Crystal; Space group; Method; Result
InAlN2; No. 33; HSE06; "electronic dielectric constant 5.22; index of refraction (n) 2.29; optical anisotropy Δn 0.061; sub-bandgap reflectance 0.153; electronic part of the polarisability (α_el) 7.10 Å³ per formula unit"
Ca3YO4; No. 166; r2SCAN, from the optical spectrum; ħω_p (Drude) 3.32 eV